Simulation summary

formula; space group; case; method; remark; result
AgIn2 with 8 of 16 In atoms replaced by Bi; -; -; r²SCAN; it fails the test of stability; "relative volume of formation -7.53 %; heat of formation (ΔH_form) 0.0516 eV/atom; energy relative to competing phases 0.089 eV/atom"
VFeRhGa; F-43m; -; r²SCAN; -; "E above hull 51 meV/atom; crystal binding energy relative to isolated atoms 4.79 eV atom⁻¹; D(E_F) 0.37 per eV per atom; γ_bare 3.44 mJ/(mol K²); ρ_calc 8.95 g/cm³"
Pd2Pt2Ni3; Cmmm; constrained to the Co2Pt2Ni3 lattice; PBEsol+DMFT; -; Sommerfeld coefficient 60.949 mJ/(mol K²)
D03 Ta3W; Fm-3m; -; r²SCAN; -; "E above hull 24 meV/atom; crystal binding energy relative to isolated atoms 8.00 eV atom⁻¹; D(E_F) 0.98 per eV per atom; γ_bare 9.20 mJ/(mol K²); ρ_calc 17.36 g/cm³; E_form (SOC) -0.037 eV atom⁻¹"
Co3Cu; R-3m; -; PBEsol+DMFT; -; Sommerfeld coefficient 47.72 mJ/(mol K²)
Pd2Si; Pnma; -; r²SCAN; -; "molar heat capacity at constant volume at 50 K 20.4 J/(mol K); molar heat capacity at constant volume at 100 K 43.5 J/(mol K); molar heat capacity at constant volume at 200 K 62.7 J/(mol K); molar heat capacity at constant volume at 298 K 68.7 J/(mol K); molar heat capacity at constant volume at 600 K 73.2 J/(mol K); molar heat capacity at constant volume at 1000 K 74.1 J/(mol K)"
Ir5Co; P-62m; -; PBEsol+DMFT; not the ground state; Sommerfeld coefficient 23.664 mJ/(mol K²)
CuMn4InSe8; F-43m; -; r²SCAN; -; "E above hull 21 meV/atom; crystal binding energy relative to isolated atoms 3.52 eV atom⁻¹; D(E_F) 0.38 per eV per atom; γ_bare 12.7 mJ/(mol K²); ρ_calc 5.50 g/cm³"
Y3CoAl3Sn2; P-62m; -; r²SCAN; -; "E above hull 57 meV/atom; crystal binding energy relative to isolated atoms 4.46 eV atom⁻¹; D(E_F) 0.32 per eV per atom; γ_bare 6.84 mJ/(mol K²); ρ_calc 5.55 g/cm³; E_form (SOC) -0.645 eV atom⁻¹"
Co3CuAl2; P3m1; -; PBEsol+DMFT; -; Sommerfeld coefficient 43.206 mJ/(mol K²)
CoPd4Zn5; P4/mmm; -; r²SCAN; -; "E above hull 34 meV/atom; crystal binding energy relative to isolated atoms 3.31 eV atom⁻¹; D(E_F) 0.33 per eV per atom; γ_bare 7.7 mJ/(mol K²); ρ_calc 9.96 g/cm³"
Ba3Fe2TeO9; P63mc; -; r2SCAN+U; -; "phonon entropy S_ph(50 K) 28 J/(mol K); phonon entropy S_ph(100 K) 100 J/(mol K); phonon entropy S_ph(200 K) 240 J/(mol K); phonon entropy S_ph(298 K) 351 J/(mol K); phonon entropy S_ph(600 K) 584 J/(mol K); phonon entropy S_ph(1000 K) 768 J/(mol K)"